Simulation summary

formula, symmetry, functional, electric field gradient (EFG) Vzz at zinc nuclei [×10²¹ V/m²], Zn-site field-gradient asymmetry parameter, magnitude of CQ(Zn) [MHz], Zn NQR frequency ν_NQR (highest line) [MHz], electric field gradient (EFG) Vzz at niobium nuclei [×10²¹ V/m²], Nb-site field-gradient asymmetry parameter
trigonal europium zinc niobium oxide (Eu3ZnNb2O9), P-3m1, DFT (r2SCAN), -0.48, 0.00, 1.41, 0.423, 0.66, 0.00